With PBEsol's bands and phonons, by Fröhlich's formula, we obtain for RhTaO4 (space group I41md) a Fröhlich parameter max(α_e, α_h) of 2.1.
With r2SCAN+rVV10, we obtain for Th7Te12 (space group P-6) a DOS at E_F of 0.28 per eV per atom.
With r2SCAN+U, we obtain for BaV(PO4)2 (space group P-1) an electron effective mass at 8° from the b axis of 1.6 m₀ and an electron eff. mass (8° off the (100) normal) of 14 m₀.
Calculations on orthorhombic La4GaSi3 (space group Pmm2, No. 25) with Meep, on r2SCAN yield a wire-grid polarisation extinction ratio for 365 nm light of 30.4 dB and a 365 nm transmittance as a wire-grid polarizer of 65 %.
With r2SCAN+rVV10 with HSE06 band edges, we obtain for a missing tellurium atom in trigonal Zn2TeSe (space group P3m1, No. 156) (under the most favorable growth conditions for the defect) (remark: further charges may be stable) a formation energy ΔE_f with the Fermi level at the center of the bandgap of 1.68 eV.
With r2SCAN+rVV10, we obtain for CdSiAs2(101) (I-42d) with a TiRe(100) (Pm-3m) overlayer a shortest film–substrate distance of 2.44 Å and an interface dipole Δ of 0.31 eV.
Calculations on Li3CeSb2 (space group P-3m1) (at 600 K) with DFT-r2SCAN yield a third-order force as a percentage of the second-order force for classical thermal displacements of 28, a percent of heat-carrying phonon scattering due to four-phonon processes of 27 and a coherence contribution to lattice thermal conductivity in percent of 8.
Calculations on tetragonal FeIr8 (space group I4/mmm, No. 139) with DFT-r2SCAN yield an electric field gradient (EFG) V_zz at iron nuclei of -0.07 ×10²¹ V/m² and a quadrupole asymmetry parameter for iron of 0.00.
With DFT-r2SCAN, we obtain for tetragonal LaSc4Ag5 (space group P4/mmm, No. 123) (remark: metallic, and in good metals electrons carry most of the heat) a bulk modulus divided by modulus of rigidity of 2.59, a v_l of 4.25 km s⁻¹, a transverse wave speed c_T of 2.15 km s⁻¹, a mean sound speed of 2.41 km s⁻¹, a Θ_D of 259 K and a minimal lattice thermal conductivity (k_min) of 0.62 W/m·K.
With DFT-r2SCAN, we obtain for hexagonal Sm3WO6(BO3) (space group P6_3, No. 173) (at 600 kelvin) a lattice thermal conductivity along the a axis of 1.7 W/m·K, a κ_L,b of 1.7 W/m·K and a c-axis lattice thermal conductivity of 1.9 W/m·K.
With r2SCAN with HSE06 band edges, we obtain for interstitial hydrogen in cubic MgTiIrAl (space group F-43m, No. 216) a trap level E_t − E_v (0/+) of 1.50 eV and a trap depth E_c − E_t (0/+) of 0.13 eV.
Calculations on triclinic CsSnS3 (space group P-1, No. 2) with r2SCAN+rVV10 yield an rms atomic displacement of cesium per Cartesian direction at 0 K of 0.052 Å, an rms atomic displacement of tin per Cartesian direction at 0 K of 0.041 Å and an rms atomic displacement of sulfur per Cartesian direction at 0 K of 0.060 Å.
Calculations on a native oxygen interstitial in NaCl-type SrO (under the most favorable growth conditions for the defect) with r2SCAN with HSE06 band edges yield a formation energy ΔE_f with the Fermi level at the center of the bandgap of 1.66 eV.
With r2SCAN+rVV10 with HSE06 band edges, we obtain for antisite silver on the zinc sublattice in tetragonal AgZn2InTe4 (space group I-42m, No. 121) (under the most favorable growth conditions for the defect) a charge-state 0 formation energy (E_F at the VB maximum) of 0.71 eV and a charge-state -1 formation energy (E_F at the VB maximum) of 0.76 eV.
Calculations on a Mo3Ge/N-terminated diamond(110) stack with DFT-r2SCAN yield an interfacial energy of 5.79 J/m².
With r2SCAN + spin-orbit coupling, we obtain for electrons in MgZn2F6 (space group P42/mnm) a Seebeck coefficient at 600 K and a carrier concentration of 1e+18 cm⁻³ of -493 uV/K, a Seebeck coefficient at 600 K and a carrier concentration of 1e+19 cm⁻³ of -298 uV/K and a Seebeck coefficient at 600 K and a carrier concentration of 1e+20 cm⁻³ of -123 uV/K.